First-principles data

## Ta2NbAl [P4/mmm]
r2SCAN results
absorption cross section per unit volume of a small sphere in water from 400 to 700 nm: 11 μm²/μm³
absorption cross section per unit volume of a small sphere in water from 700 to 1350 nm: 3.7 μm²/μm³

## Li3GaF6 [Pna21]
r2SCAN results
elastic shear modulus: 34.6 GPa
E: 87.9 GPa
Poisson's ratio σ: 0.27
crystallographic density Dx: 3.46 g/cm3
inverse volume compressibility: 62.8 GPa
universal elastic anisotropy index: 0.17

## Ca4SnS5 [I4, no. 79]
r2SCAN results
energy above the hull (EAH): 32 meV per atom
cohesive energy: 4.67 eV atom⁻¹
crystallographic density Dx: 3.09 g/cm3
energy of formation including the spin-orbit interaction: -2.031 eV atom⁻¹

## Pnnm NiSb2(110) on I41/a BaWO4(001)
r2SCAN+rVV10 with HSE06 band edges results
remark: this method failed a lab check: a barrier's change between two metals on one substrate
Schottky barrier Φn: 2.23 eV
Schottky barrier Φp: 3.99 eV

## CdZnTe2(001) [zincblende (100)] with an InPS4(100) overlayer
r2SCAN+rVV10 with HSE06 band edges results
valence band step from the substrate to the film: -2.38 eV
conduction band step from the substrate to the film: -0.44 eV

## β-BeCl2
HSE06 results
calculated band-gap energy: 7.82 eV

## Ge2AsS2 [C2/m, no. 12], (2 0 -1) surface plane, terminated by S over As
r2SCAN+rVV10 results
WF: 5.32 eV

## SrCu [R-3m]
r2SCAN results
ρ0 × λ (∥ c): 19.25 10⁻¹⁶ Ω m²

## Sr3Mg2Cu2As4 [P-3m1, no. 164], V_As, Wyckoff position 2d (1/3, 2/3, 0.61), most favorable growth conditions for the defect
r2SCAN with HSE06 band edges results
defect formation energy at the valence band maximum (q = +1): 1.88 eV
defect formation energy at the valence band maximum (q = 0): 2.74 eV

## Mg2ZnF6 [Pnnm], at 600 K
r2SCAN results
median mean free path of heat-carrying phonons: 11 nm
median group velocity vg of the heat carriers: 2.8 km s⁻¹
median lifetime of heat-carrying phonons: 3.4 ps

## La4Sb2O [I4/mmm]
r2SCAN+rVV10 results
absorptive part of the interband relative permittivity at 0.5 eV: 49
absorptive part of the interband relative permittivity at 0.75 eV: 34
absorptive part of the interband relative permittivity at 1 eV: 13
absorptive part of the interband relative permittivity at 1.25 eV: 13
absorptive part of the interband relative permittivity at 1.5 eV: 9.7
absorptive part of the interband relative permittivity at 2 eV: 8.8

## LuPdAl [Pnma, no. 62], -1.5% [001] uniaxial strain
PBEsol results
DOS within ~0.4 eV of EF: 0.472 states/eV per atom
total energy per atom referenced to zero strain: 1.077 meV per atom
tension-positive uniaxial stress: -1.371 GPa

## YZrZn2 [Fm-3m], (110) surface, 9.6 Å film
r2SCAN results
calculated band-gap energy: 0.00 eV

## CuHg2InS4 [Pmn21]
HSE06 results
calculated minimum direct band gap: 0.72 eV
calculated SOC-corrected band gap: 0.72 eV
calculated direct band gap with SOC: 0.72 eV

## BaGe4O9 [P321], O vacancy, site 6g at 0.25 0.51 0.33, in the growth that favours it most
r2SCAN with HSE06 band edges results
remark: further charges may be stable; The perfect crystal gains by a distortion that a defect or a carrier set off in another calculation, so it is probably unstable at 0 K, and these numbers are for the undistorted form
defect formation energy with EF halfway between the VBM and CBM: 0.53 eV

## ZnInGaSe4 [I-4, no. 82]
r2SCAN+rVV10 results
volume per atom: 25.1 A^3/atom

## AgBi2InS5 [Cmc2_1, no. 36], Ni_In
r2SCAN with HSE06 band edges results
charge-state transition level (2−/3−) referenced to the VBM: 1.74 eV
charge-state transition level (2−/3−) under the CBM: 0.13 eV

## NbIr2Ga [I4/mmm, no. 139]
r2SCAN results
minimum optical phonon frequency ω_min at the Γ point (imaginary modes negative): 116.5 cm-1

## BeCdSSe [P3m1, no. 156], (11-20) surface plane, 17.1 Å thin film
mTASK results
valence band maximum below the vacuum level: 5.21 eV

## V5Ru6In [Immm, no. 71]
r2SCAN results
saturation magnetic polarisation Js: 0.24 T
P(EF): 74 %

## Li3TaO4 [Pmn2_1, no. 31]
r2SCAN results
maximum TSM electromechanical coupling k²: 33.4 %
maximum effective transverse piezoelectric coefficient e31,f: 1.34 C m⁻²
(e31,f²/ε)_max: 20.6 GPa

## Ba4AsS2 [Cmcm, no. 63]
r2SCAN+rVV10 results
average Bader volume per Ba atom: 31.8 Å³
average Bader volume per As atom: 50.0 Å³
average Bader volume per S atom: 37.0 Å³

## chalcopyrite CdSnP2 [I-42d], Ca substituting for Sn, 1 in 10
r2SCAN+rVV10 results
remark: doubtful: the moment doesn't fit the electron count, so bands are partly filled on this k-mesh
net spin magnetic moment per cell: 1.181 μB
max. atomic spin moment ms: 0.095 μB

## C7H6BFO3 [P-1]
r2SCAN+rVV10 results
energy above the hull (EAH): 277 meV per atom
cohesive energy: 5.25 eV atom⁻¹
crystallographic density Dx: 1.66 g/cm3

## Ru5Co2Ni5 [C2/m, no. 12], using the Fe5Co2Ni5 cell parameters
r2SCAN results
DOS within ~0.4 eV of EF: 1.101 states/eV per atom
spin polarisation of the electronic states near the Fermi level: -6.03 %
max. atomic spin moment ms: 1.679 μB

## Ti5In4Ga [P4/mmm]
r2SCAN results
compression modulus: 101 GPa

## Na5Hf2F13 [C2/m, no. 12], Hf_Na, 2a site at (0, 0, 0)
HSE06 results
charge-state transition level (0/−) referenced to the VBM: 8.03 eV
charge-state transition level (0/−) under the CBM: 0.99 eV

## Rb5Li6B11O22 [C2, no. 5]
r2SCAN results
powder SHG coefficient: 0.13 pm/V
largest nonlinear optical coefficient d with fundamental and second harmonic polarised in the same direction: 0.18 pm/V
Miller's delta: 0.050 pm/V

## YLuIn2Al4 [P4/mmm]
MACE-MPA-0 (machine-learned potential) results
stiffness matrix element C44: 51.73 GPa
polycrystalline Poisson's ratio ν (Hill average): 0.228
polycrystalline longitudinal sound velocity: 4.474 km s⁻¹
aggregate shear-wave velocity VS: 2.656 km s⁻¹
Debye temperature from elastic constants: 318.4 K

## K4Ru2OF10 [I4/mmm, no. 139]
r2SCAN results
net magnetic moment μ: 0.00 μB/atom

## L1₂-ordered Pt3Ag, +0.8% [001] uniaxial strain
LDA results
remark: doubtful
DOS within ~0.2 eV of EF: 0.887 states/eV per atom

## Ba2RhPd [P2_1/m, no. 11]
r2SCAN results
average partial charge on barium by Bader partitioning: 1.11 e
average partial charge on rhodium by Bader partitioning: -1.17 e
average partial charge on palladium by Bader partitioning: -1.06 e